DFT results

crystal & symmetry & system & observed & functional & remark & result \\
\hline
Y5Ni2Bi (001) & I4/mcm, tetragonal & terminated by half a layer of Bi, with 2 Y beneath & - & r²SCAN & - & average surface stress (fxx + fyy)/2 (positive in tension) 0.3 N/m \\
MgNi6In6 & Immm, orthorhombic & - & - & r²SCAN & - & 3d-projected local density of states at the Fermi level per eV per nickel atom 0.46; 5s-projected local density of states at the Fermi level per eV per indium atom 0.065; 5p-projected local density of states at the Fermi level per eV per indium atom 0.30 \\
AgAlSiS4 & I-4, tetragonal & 600 K & - & r²SCAN & - & median mean free path (MFP) of heat-conducting phonons 30 nm; median heat-carrier speed 2.3 km s⁻¹; median phonon lifetime (heat-carrying modes) 12 ps \\
P-4m2 AlGaAs2(100) [zincblende (110)] with a Fd-3m Ge(110) overlayer, coincidence cell 3 & - & - & - & r²SCAN+rVV10 with HSE06 band edges & this method missed its lab check & barrier height for holes going from Ge to AlGaAs2 0.93 eV; barrier height for electrons going from AlGaAs2 to Ge -0.14 eV \\
La3AuGeSe7 & P63 & - & - & r²SCAN+rVV10 & - & heat of formation -1.62 eV atom⁻¹ \\
CuPd2Te4 & C2/m, monoclinic & - & - & r²SCAN & - & copper 3d occupation number per atom 9.7; occupied Cu 3d band centre relative to EF -3.06 eV; palladium 4d occupation number per atom 9.2; occupied Pd 4d band centre relative to EF -3.64 eV; tellurium 5s occupation number per atom 1.9; occupied Te 5s band centre relative to EF -11.78 eV \\
Ti2GaAl3 & Cmmm, orthorhombic & - & - & r²SCAN & - & unscreened plasma energy of the conduction electrons 3.63 eV; smallest principal Drude plasma energy ħω_p 3.09 eV; first (lowest) plasmon energy 16.45 eV; solar absorptance of an opaque sample 44 %; daylight transmission at 10 nm thickness 22 %; spectral width of the hyperbolic regime 0.00 eV \\
Sr2CN2F2 & P-3m1, trigonal & - & - & r²SCAN & - & εs 6.7 \\
TiRhPdCu & F-43m, cubic & - & - & r²SCAN & - & heat of formation -0.54 eV atom⁻¹ \\
Cd3BeSe4 & P-43m & at 300 K & - & r²SCAN+rVV10 & - & size of cubic forces relative to harmonic forces in per cent for classical thermal motion 21; percent of heat-carrying phonon scattering due to four-phonon processes 20; percentage of κ_lat carried by phonon coherences 3 \\
LaNiBi & P6_3/mmc, hexagonal & with the lattice vectors of LaNiSb & - & DFT-LDA & - & DOS near EF (about ±0.2 eV) 0.534 states/eV per atom; highest spin magnetic moment among all atomic sites 0.000 μB \\
LaPdSbH & P3m1 & 121Sb Mössbauer spectrum & - & r²SCAN & - & δ(Sb) relative to InSb 1.61 mm/s; antimony nuclear quadrupole coupling e²Qq 3.45 mm/s; Sb-site Vzz -7.86 ×10²¹ V/m²; η of the EFG at Sb 0.00 \\
hexagonal zinc indium sulfide & P-3m1, trigonal & 300 K & - & r²SCAN+rVV10 & - & median mean free path (MFP) of heat-conducting phonons 30 nm; median heat-carrier speed 2.1 km s⁻¹; median phonon lifetime (heat-carrying modes) 13 ps \\
BaCeAcN3 & P2_1/m, monoclinic & - & - & r²SCAN + SOC & - & valence-band spin splitting 0.00 meV; linear spin-splitting coefficient for holes 0.00 eV Å; conduction-electron spin splitting 0.00 meV; conduction-band spin-splitting coefficient α 0.00 eV Å \\
TiWCo6 & P4/mmm, tetragonal & - & - & r²SCAN & - & heat of formation -0.01 eV atom⁻¹ \\
β-Ag8SnSe6 & - & - & a = 11.07 Å (β', 298 K, on the paper's own axes) & vdW-DF3-opt2 & it relaxed far from the starting structure & lattice parameter a 8.041 angstrom; unit-cell parameter b 7.762 angstrom; c 10.951 angstrom \\
YGaI & P-3m1, trigonal & p-type transport & - & r²SCAN + SOC & The undoped crystal's own electrons and holes change the coefficient by 10 μV/K or more up to 10²¹ per cm³ at 300 K, up to 10²¹ at 600 K and up to 10²¹ at 900 K, and the second set's often at heavier doping and lower temperature too. Those values, of which some even have their sign reversed, hang on the overlap, and on giving electrons and holes the same relaxation time. r2SCAN can close a real gap. HSE06 gives these bands no gap & max. power factor/τ (T = 300 K) 0.13 ×10¹⁰ W/(m K² s) \\
La2PdGa10 (101) & I4/mmm, tetragonal & film thickness 12.9 Å & - & WC & doubtful: it includes the strain energy of another functional's geometry & surface formation energy 0.97 J/m2 \\
SrPdTl2 & Cmcm & - & - & r²SCAN & - & real part of the dielectric function at 633 nm -3.0; ε″(633 nm) 17 \\
Ra4CaCl10 & I4/m, tetragonal & - & - & r²SCAN+rVV10 & - & energy above hull (E_hull) 44 meV per atom; E_coh 4.36 eV atom⁻¹; mass per unit volume 4.40 g/cm³; E_form (SOC) -2.891 eV atom⁻¹ \\
MgCu3 & P6_3/mmc, hexagonal & - & - & r²SCAN & - & calculated energy gap 0.00 eV \\
Sm-type dysprosium & - & - & - & r²SCAN & - & reflectance at 450 nm 55 %; reflectance at 550 nm 54 %; reflectance at 633 nm 56 %; reflectance at 650 nm 56 % \\
Y3CuNi2 & P4/mmm & - & - & r²SCAN & - & DOS near EF (about ±0.2 eV) 0.664 states/eV per atom \\
Li2Sr4MgZn3Ga2N8 & P1, triclinic & - & - & HSE & - & calculated lowest direct bandgap 2.45 eV; calculated energy gap including spin-orbit interaction 2.44 eV \\
CeIr3B & Pm-3m, cubic & - & - & DFT-LDA & - & DOS near EF (about ±0.2 eV) 2.585 states/eV per atom; highest spin magnetic moment among all atomic sites 0.001 μB \\
Mg3ZnSeTe3 & Cm, monoclinic & ε_biax = +1.5% in the (100) plane & - & PET-OMAD-S (machine-learned potential) & - & lowest ω_opt(Γ) (< 0 if imaginary) 35.81 1/cm \\
Ti6CoCu & I4/mmm, tetragonal & - & - & SevenNet-l3i5 (machine-learned potential) & - & lowest ω_opt(Γ) (< 0 if imaginary) 100.6 1/cm \\
Sc2ZrAuN & P4/mmm, tetragonal & - & - & r²SCAN & - & magnitude of CQ(Zr) 60.0 MHz; highest Zr NQR frequency 18.0 MHz; N-site Vzz -0.27 ×10²¹ V/m²; η of the EFG at N 0.00; magnitude of CQ(N) 0.131 MHz; highest N NQR frequency 0.098 MHz \\
V7Ga3H2 & Cmmm, orthorhombic & - & - & r²SCAN & - & interband imaginary permittivity ε″ at 0.5 eV 78; interband imaginary permittivity ε″ at 0.75 eV 55; interband imaginary permittivity ε″ at 1 eV 46; interband imaginary permittivity ε″ at 1.25 eV 38; interband imaginary permittivity ε″ at 1.5 eV 33; interband imaginary permittivity ε″ at 2 eV 24 \\
MnFeNi6 & P4/mmm, tetragonal & - & - & GGA-PBEsol & - & 300 K current-weighted mean free path of conduction electrons 45 nm; current spin polarization (majority spin positive) 84 % \\
La2PdAl7 & I4_1md, tetragonal & - & - & r²SCAN & - & Pd-site Vzz 0.82 ×10²¹ V/m²; η of the EFG at Pd 0.27; magnitude of CQ(Pd) 13.0 MHz; highest Pd NQR frequency 3.85 MHz \\
Cd3ZnSe4 & P-43m, cubic & - & - & r²SCAN+rVV10 & - & mass per unit volume 5.56 g/cm³; ΔE vs. competing phases 8 meV per atom; E_coh 2.79 eV atom⁻¹ \\